With r²SCAN and r²SCAN+rVV10, we obtain for SrLaAgSeS2 in Cmcm an electronic permittivity of 5.81, an ionic permittivity of 8.98, a refractive index of 2.41, a birefringence of 0.165, a reflectance below the gap of 0.171 and an electronic polarisability of 22.9 Å³ per formula unit.
Calculations on monoclinic indium sulfide in Cc with HSE06 hybrid DFT yield an electronic permittivity of 5.35, a refractive index of 2.31, a birefringence of 0.037, a reflectance below the gap of 0.157 and an electronic polarisability of 18.3 Å³ per formula unit. Measurements on In2S3 (I41/amd) find an electronic permittivity of 6.5. Measurements on In2S3 (γ, P-3m1) find a refractive index of 3.06 (300 K, As-doped).
Calculations on HfTi3O8 in Ia-3 with HSE06 hybrid DFT yield an electronic permittivity of 6.04, a lowest optical vibration at Γ of -131 cm⁻¹ and a highest vibration at Γ, with the longitudinal shift of 783 cm⁻¹.
Calculations on rhombohedral HgSSeZn in R3m with HSE06 hybrid DFT yield an electronic permittivity of 6.90, a refractive index of 2.63, a birefringence of 0.064, a reflectance below the gap of 0.201 and an electronic polarisability of 15.1 Å³ per formula unit.